Simulation summary

Q: What does rVV10 give for Ge3 S6 Se2 Si1 (P1, triclinic) (remark: doubtful: it relaxed to a cell whose proportions differ from the given one's by over 8%)?
A: The cell volume V is 318.1 Å³ and the number of formula units Z is 1.

Q: What does SevenNet-0+D3(BJ) (machine-learned potential) give for Ga2AlInO6 (R3)?
A: The unit cell volume (hexagonal axes) is 306.4 Å³ and the number of formula units Z is 3.

Task: estimate the HSE06 result for cesium lead iodide (Cmcm, orthorhombic).
Answer: volume of the unit cell (20 atoms) 955.0 Å³

Task: estimate the PBEsol result for K1 Ru1 S3 (R-3m, rhombohedral).
Answer: cell volume (hexagonal axes) 664.8 Å³ and number of formula units Z 6

Task: estimate the PBEsol result for Al2 Ca1 O6 Zr1 (P4/mmm, tetragonal).
Answer: unit cell volume (10 atoms) 97.85 Å³ and volume per atom 9.785 Å³

Task: estimate the r2SCAN result for Ba1 H5 Li2 Na1 (P4/mmm, tetragonal).
Answer: volume of the conventional unit cell 112.2 Å³ and number of formula units Z 1

Q: What does PBEsol give for cubic perovskite strontium chromite (Pm-3m, cubic)?
A: The unit-cell volume is 54.23 Å³ and the number of formula units Z is 1.

Q: What does r2SCAN+rVV10 give for CsTa2O5F (I-4m2)?
A: The unit cell volume (36 atoms) is 578.5 Å³.

Q: What does r2SCAN give for LaSbO2Cl2 (Cm)?
A: The conventional cell volume is 238.3 Å³ and the number of atoms in the cell is 12.

Task: estimate the r2SCAN+rVV10 result for Al3 As4 In1 (P-43m, cubic).
Answer: cell volume V 191.4 Å³ and number of atoms in the cell 8

Task: estimate the r2SCAN+rVV10 result for Cl12 Li1 Na2 Pr3 (P3, trigonal).
Answer: conventional cell volume 416.5 Å³, number of atoms in the cell 18 and volume per atom 23.14 Å³

Task: estimate the r2SCAN result for Ga1 In1 S1 Te1 (Fmmm, orthorhombic).
Answer: volume of the unit cell 890.1 Å³ and number of formula units Z 8

Q: What does PET-OMat-S (machine-learned potential) give for Au1 Br3 Rb4 (Cmmm, orthorhombic)?
A: The volume of the unit cell (Z = 2) is 701.6 Å³.

Task: estimate the r2SCAN result for Li4 Mg1 N2 (P63mc, hexagonal).
Answer: unit cell volume (Z = 2) 129.4 Å³ and volume per atom 9.240 Å³

Q: What does r2SCAN give for IrFe8 (I4/mmm) (remark: doubtful: it relaxed to a cell whose proportions differ from the given one's by over 8%)?
A: The volume of the unit cell is 224.2 Å³ and the number of formula units Z is 2.

Q: What does PBEsol give for distrontium germanide (Fm-3m, cubic)?
A: The volume of the conventional unit cell (12 atoms) is 433.8 Å³ and the volume per atom is 36.15 Å³.